We ran r2SCAN+U+rVV10 shifted to the HSE06 gap on K2CdMnCl6 [Fm-3m] and found that its refractive index at long wavelengths is 1.74, its electronic permittivity is 3.04, its refractive index at 589 nm is 1.78, its Abbe number is 32, its onset of direct absorption at 1 per μm is 4.59 eV and its computed onset above band gap is 1.22 eV.

We ran r2SCAN+rVV10 shifted to the HSE06 gap on C14H8N2O4 [Pc] and found that its refractive index at long wavelengths is 1.88, its electronic permittivity is 3.52, its refractive index at 589 nm is 1.96, its birefringence at long wavelengths is 0.434, its birefringence at 589 nm is 0.499 and its Abbe number is 14.